According to r²SCAN+U, monoclinic La₂ZnMnO₆ has a volume of the conventional unit cell of 237.2 Å³ and a number of formula units Z of 2.
At the r2SCAN level, BaSrAgBi (space group F-43m) shows a unit cell volume (Z = 4) of 558.4 Å³.
At the LDA level, CdZn₂O₃ (space group I-4m2, No. 119) shows a volume of the unit cell of 149.8 Å³ and a number of atoms in the cell of 12.
At the MS-B86bl level, Ti₂InN (space group R3m, No. 160) shows a unit cell volume (hexagonal axes) of 173.0 Å³ and a number of atoms in the cell of 12.
According to r²SCAN+rVV10, ordered Hg₀.₅Cd₀.₂₅Zn₀.₂₅S (space group I-42m, No. 121) has a conventional cell volume (16 atoms) of 379.2 Å³.
According to HSEsol, CsRb₂Ag₃P₂ (space group R-3m, No. 166) has a cell volume V (hexagonal axes) of 686.4 Å³ and a number of formula units Z of 3.
According to r2SCAN, KCaBi₂O₆ (space group Pmc2₁, No. 26) has a volume of the conventional unit cell of 290.2 Å³ and a number of formula units Z of 2.
According to BEEF-vdW, SrCuGe₃ (space group Fmm2, No. 42) has a volume of the conventional unit cell of 420.1 Å³ and a number of atoms in the cell of 20.
At the r2SCAN level, NbW₉ (space group Cmmm, No. 65) shows a conventional cell volume of 321.6 Å³ and a number of atoms in the cell of 20.
At the r2SCAN level, YAl (space group Pm-3m, No. 221) shows a cell volume (2 atoms) of 46.72 Å³.
At the WC level, FeAl₂Si (space group P6₃/mmc, No. 194) shows a unit cell volume (8 atoms) of 106.0 Å³ and a volume per atom of 13.25 Å³.
At the r2SCAN level, LiDyZrS4 (space group Imma) shows a cell volume of 650.2 Å³, a number of formula units Z of 4 and a volume per atom of 23.22 Å³.
According to optB86b-vdW, MgZr₂N₃Cl (space group P4/mmm, No. 123) has a volume of the conventional unit cell of 96.07 Å³ and a number of atoms in the cell of 7.
According to LDA, Pb₃Ta₃C₄Ge₂ (space group P3m1, No. 156) has a conventional cell volume (12 atoms) of 224.6 Å³ and a volume per atom of 18.71 Å³.
According to PBE, TiW3 (space group P2/m) has a unit cell volume (Z = 1) of 63.94 Å³ and a volume per atom of 15.98 Å³.
According to r²SCAN+rVV10, Zr₂Co₂Al (space group P4/mbm, No. 127) has a cell volume of 157.8 Å³ and a number of formula units Z of 2.
At the PBE level, PbCdTe₂ (space group R-3m, No. 166) shows a cell volume V (hexagonal axes) of 380.2 Å³ and a number of atoms in the cell of 12.
At the r2SCAN level, FePt₂Zn (space group P4/mmm, No. 123) shows a conventional cell volume of 56.16 Å³ and a number of formula units Z of 1.
According to PBE+U, Gd₂Ge₃N₄O₃ (space group P-42₁m, No. 113) has a volume of the conventional unit cell of 327.6 Å³ and a number of atoms in the cell of 24.
At the r²SCAN+U level, AlWOF₅ (space group I4/m, No. 87) shows a cell volume of 424.0 Å³ and a number of atoms in the cell of 32.
At the r²SCAN+rVV10 level, Cs₃PmU₂S₆ (space group C2/m, No. 12) shows a volume of the conventional unit cell (24 atoms) of 727.2 Å³.
According to r2SCAN, Sc3As2S (space group P-3m1) has a unit cell volume (Z = 1) of 117.6 Å³.
At the SevenNet-l3i5+D3(BJ) (machine-learned potential) level, ordered In₀.₇₅Ga₀.₂₅N (space group P3m1, No. 156) shows a volume of the conventional unit cell of 235.2 Å³, a number of atoms in the cell of 16 and a volume per atom of 14.70 Å³.
At the PBEsol level, AgPt3Cu2Al2 (space group Fmmm) shows a unit cell volume of 443.2 Å³ and a number of formula units Z of 4.